{"formula": "CdSn2IBr5", "sg": "Cm, #8", "xc": "rVV10", "remark": "doubtful: the cell and its end members may not have kept one structure", "mixing enthalpy with respect to C2/m CdSn2I6 and C2/m CdSn2Br6 [meV atom⁻¹]": 15.97}